Compound, Space group, Method, Remark, Result
orthorhombic Rb₄S₃, "Pmmm, no. 47", r2SCAN+rVV10, -, total spin moment 0.00 μB/formula unit
monoclinic PtW, "P2/m, no. 10", DFT-PBEsol, -, net moment per formula unit 0.00 μB
rhombohedral MoInF₆, "R3̄, no. 148", DFT-r2SCAN, -, net magnetic moment 0.00 μB per formula unit
cubic Cr₂V₃C, "P4₁32, no. 213", DFT-PBE, -, magnetic moment per formula unit 0.00 μB
monoclinic MnBa₂O₃, "C2/c, no. 15", DFT-HSE06, -, M_tot 0.00 μB per formula unit
trigonal AlSeCl₇, "P3, no. 143", r2SCAN+rVV10, -, total spin moment per formula unit 0.00 μB
In2AsTe, P-3m1, r2SCAN+rVV10, -, total spin moment per formula unit 0.00 μB
Ni6AgBi, P4/mmm, DFT-HSE06, doubtful; another spin order may be lower, magnetic moment per formula unit 3.51 μB
monoclinic B₃O₄Cl, "P2₁, no. 4", r2SCAN+rVV10, -, magnetic moment per formula unit 0.00 μB
orthorhombic AlSiO₆As, "P2₁2₁2₁, no. 19", r2SCAN+rVV10, -, magnetic moment per formula unit 0.00 μB
PtAu7, Fm-3m, DFT-r2SCAN, -, net moment per formula unit 0.00 μB
Ca2Mn2Bi6O13, Pm, PBE+U, -, total magnetic moment 0.00 μB/formula unit